When valence-band holes in churchite-(Y) (YPO₄·2H₂O) is calculated with HSE06 with spin–orbit coupling (remark: The holes are so heavy that they may hop rather than move in bands, which the calculation assumes), the thermoelectric power (TEP) at 600 K with doping of 1e+18 per cubic centimetre is 854 μV K⁻¹, the thermoelectric power (TEP) at 600 K with doping of 1e+19 per cubic centimetre is 656 μV K⁻¹, the thermoelectric power (TEP) at 600 K with doping of 1e+20 per cubic centimetre is 457 μV K⁻¹ and the thermoelectric power (TEP) at 600 K with doping of 1e+21 per cubic centimetre is 260 μV K⁻¹.

We ran vdW-DF2 on CuNi₄Nd in No. 65 ((001) in-plane biaxial strain of +1.5%) and found that its calculated E_gap is 0.00 eV.